First-principles data

At the HSE06 level, Cd5ZnTe2S2Se2 [Cm] shows a cell volume V of 687.6 Å³ and a number of atoms in the cell of 24.
According to HISS, NiHfSrAs$_{2}$ [I-4m2, #119] has a cell volume V (Z = 2) of 216.5 Å³.